Within PBEsol+DMFT at 600 K with a fixed double counting, cubic Au1 La12 Ni6 (space group Im3̄) is found to have a smaller of the magnetic-ion shares of the valence and conduction band edge states in DMFT, taken as 0 when no gap exists or a wide band sets it of 0.00 % and an electronic heat capacity coefficient by DMFT of 57 mJ/(mol K²).
Within r2SCAN, harmonic, at constant volume, tetragonal Be3 Li1 Na1 O4 (space group I4/m) is found to have a lattice specific heat at 298 K in the harmonic approximation (r2SCAN) of 136.8 J/(mol K).
tetragonal B1 Bi2 Sc4 (space group I4/mmm) was studied in r²SCAN, where its ΔE_hull equals 7 meV atom⁻¹, its cohesive energy of the solid equals 4.57 eV per atom, its DOS at EF equals 0.69 per eV per atom, its unenhanced Sommerfeld coefficient γ equals 11.34 mJ/(mol K²), its crystal density equals 6.31 g/cm³ and its E_form (SOC) equals -0.708 eV per atom.
Within r²SCAN, trigonal Ac1 Ba1 P2 Pd2 (space group P3̄m1) is found to have a ΔE_hull of 0.0 meV atom⁻¹, a cohesive energy of the solid of 4.68 eV per atom, a DOS at EF of 0.24 per eV per atom, an unenhanced Sommerfeld coefficient γ of 3.36 mJ/(mol K²), a crystal density of 7.48 g/cm³ and an E_form (SOC) of -1.256 eV per atom.
Within r²SCAN, orthorhombic Pd1 Zn5 (space group Pmmn) is found to have a ΔE_hull of 48 meV atom⁻¹, a cohesive energy of the solid of 2.14 eV per atom, a DOS at EF of 0.23 per eV per atom, an unenhanced Sommerfeld coefficient γ of 3.24 mJ/(mol K²) and a crystal density of 8.62 g/cm³.
orthorhombic N2 Sc2 Ti1 (space group Immm) was studied in r2SCAN, harmonic, where its ratio of upper to lower edge energy of the lowest-energy phonon gap with the r2SCAN meta-GGA (taken as 1 if gapless) equals 1.22, its zero-point energy (r2SCAN) equals 63.6 meV atom⁻¹ and its r2SCAN phonon entropy Sph(298 K) equals 87.0 J/(mol K).
Within r²SCAN, tetragonal ordered VW₀.₅Mo₀.₅ (space group P4/mmm) is found to have a ΔE_hull of 8 meV atom⁻¹, a cohesive energy of the solid of 5.84 eV per atom, a DOS at EF of 0.71 per eV per atom, an unenhanced Sommerfeld coefficient γ of 3.36 mJ/(mol K²), a crystal density of 11.05 g/cm³ and an E_form (SOC) of -0.098 eV per atom.
Within r²SCAN, monoclinic Ag2 Ge1 Sr2 (space group C2/c) is found to have a ΔE_hull of 75 meV atom⁻¹, a cohesive energy of the solid of 3.03 eV per atom, a DOS at EF of 0.14 per eV per atom, an unenhanced Sommerfeld coefficient γ of 1.65 mJ/(mol K²) and a crystal density of 5.97 g/cm³.
rhombohedral F12 Ni1 Rb2 Rh3 (space group R3̄m) was studied in r2SCAN+U, where its ΔE_hull equals 33 meV atom⁻¹, its DOS at EF equals 0.27 per eV per atom, its unenhanced Sommerfeld coefficient γ equals 11.5 mJ/(mol K²) and its crystal density equals 4.54 g/cm³.
cubic Au1 Ba2 P1 (space group Fm3̄m) was studied in PBEsol, where its lowest Γ-point phonon frequency excluding acoustic modes (imaginary reported as negative) equals 64.15 cm-1, its linear CTE α_avg (300 K) equals 16.38 ppm/°C, its average Grüneisen parameter at room temperature equals 1.536, its CP(T = 300 K) equals 100.00 J/(mol K), its entropy at 298.15 K equals 197.20 J/(mol K) and its ne − no equals 0.000.
2H-LiNbS2 (space group P63/mmc) was studied in r²SCAN, where its lattice vibrational entropy at 50 K equals 2.8 J/(mol K), its lattice vibrational entropy at 100 K equals 16.4 J/(mol K), its lattice vibrational entropy at 200 K equals 53.6 J/(mol K), its lattice vibrational entropy at 298 K equals 85.2 J/(mol K), its lattice vibrational entropy at 600 K equals 149.6 J/(mol K) and its lattice vibrational entropy at 1000 K equals 199.2 J/(mol K).
Within r2SCAN+rVV10, In4Se3 (space group Pnnm) is found to have a lattice vibrational entropy at 50 K of 65.1 J/(mol K), a lattice vibrational entropy at 100 K of 145.6 J/(mol K), a lattice vibrational entropy at 200 K of 252.0 J/(mol K), a lattice vibrational entropy at 298 K of 318.5 J/(mol K), a lattice vibrational entropy at 600 K of 438.9 J/(mol K) and a lattice vibrational entropy at 1000 K of 527.8 J/(mol K).